DFT results

We ran r2SCAN on Cd4OS3 (Pmn21) and found that its me* is 0.15 m₀.
When NaFeO6I (P312) is calculated with r2SCAN (remark: doubtful), the me* is 4.12 m₀.
When AgAl2S3I (Cm) is calculated with PBEsol, the me* is 0.24 m₀.
When alpha-V2O5 (Pmmn) (+1.5% shear strain between [001] and [010]) is calculated with rSCAN, the me* is 2.73 m₀.
We ran r²SCAN+rVV10 on RbBaNbSe4 (P21/m) and found that its me* is 1.40 m₀.
When NbVO4 (P21/c) is calculated with r²SCAN+U, the me* is 8.60 m₀.
When CsMnRu2O8 (P-1) is calculated with r2SCAN, the me* is 5.00 m₀.
We ran SOGGA on Ba2Ca2AsBiS (I4mm) and found that its me* is 0.14 m₀.
When Ag4SBr2 (P21/m) is calculated with r²SCAN+rVV10, the me* is 0.43 m₀.
We ran r2SCAN on Ra2SrCaBr8 (C2/m) and found that its me* is 0.32 m₀.
When AlInTe3 (R3m) is calculated with r2SCAN, the me* is 0.29 m₀.
When Ga2Al2GeO8 (C2/m) is calculated with r2SCAN, the me* is 0.35 m₀.